* KNa3U2Se6 [#12]: r2SCAN+rVV10 formation energy -1.49 eV atom⁻¹
* Nb3Fe2Au [#123]: GGA-PBEsol formation energy -0.09 eV atom⁻¹
* MgZn4STe4 [#82]: revTPSS (remark: doubtful: it includes the strain energy of another functional's geometry) formation energy -0.51 eV atom⁻¹
* Pt5Cu [#65]: r²SCAN formation energy -0.10 eV atom⁻¹
* BaTl2Te4 [P4/nbm]: r²SCAN formation energy -0.72 eV atom⁻¹
* Sr10Bi3Sb3 [#189]: r2SCAN+rVV10 formation energy -1.16 eV atom⁻¹
* CsHgCl3 [#62]: r²SCAN formation energy -1.38 eV atom⁻¹
* In5AsAlP7 [R3m]: r²SCAN formation energy -0.28 eV atom⁻¹
* Tl3Mn2SbSe6 [C2/m]: r2SCAN+rVV10 formation energy -0.57 eV atom⁻¹
* Na2Cr2PuS6 [C2/m]: r²SCAN formation energy -1.41 eV atom⁻¹
* KLiZnO2 [C2/m]: r²SCAN formation energy -1.75 eV atom⁻¹
* BaCaRuInO6 [F-43m]: SCAN (remark: not the ground state; doubtful: it includes the strain energy of another functional's geometry) formation energy -2.19 eV atom⁻¹
* Ni6AsTe2 [#107]: r²SCAN formation energy -0.12 eV atom⁻¹
* FeVO3 [#148]: HSE formation energy -2.27 eV atom⁻¹
* In2SnO5 [#63]: r²SCAN formation energy -1.80 eV atom⁻¹
* La4Pt3Cu [#6]: r²SCAN formation energy -1.00 eV atom⁻¹
* LaIrCuGe2 [#119]: r²SCAN formation energy -0.64 eV atom⁻¹
* Zn3WN4 [#215]: HSE formation energy -0.26 eV atom⁻¹
* KRh2As2 [#139]: r²SCAN formation energy -0.71 eV atom⁻¹
* ZnBiSb [#12]: r2SCAN+rVV10 formation energy 0.18 eV atom⁻¹
* Ba5Bi2P [C2/c]: r2SCAN+rVV10 formation energy -1.13 eV atom⁻¹
* MnTa4S8 [#194]: r²SCAN formation energy -1.27 eV atom⁻¹
* DyAs [Fm-3m]: HSEsol formation energy -1.80 eV atom⁻¹; vs observed: formation enthalpy = -78.1 kcal/mol (NaCl structure)
* Sr4AgZn [#123]: r²SCAN formation energy -0.14 eV atom⁻¹
* Mg2Cd3TeS4 [#4]: r²SCAN formation energy -1.06 eV atom⁻¹
* Hf2RuPd [#225]: RPA@r2SCAN formation energy -0.65 eV atom⁻¹
* LaAuN [#139]: r²SCAN formation energy -1.01 eV atom⁻¹
* BaCr2(P2O7)2 [#2]: r2SCAN+U formation energy -2.66 eV atom⁻¹
* NbPd2Zn [#139]: HSE formation energy -0.41 eV atom⁻¹
* Hf5Pt3 [#115]: r²SCAN formation energy -0.77 eV atom⁻¹
* Na4OCl2 [I4/mmm]: SevenNet-l3i5 (machine-learned potential) formation energy -1.58 eV atom⁻¹
* C6H8Br2N2Ni [#13]: r2SCAN+rVV10 formation energy -0.25 eV atom⁻¹